{"compound": "Ni2RhS4", "space_group": "Imma, no. 74", "method": "r2SCAN", "elastic constant (C44) [GPa]": 44.8, "elastic constant (C55) [GPa]": 44.1, "elastic constant (C66) [GPa]": 50.8}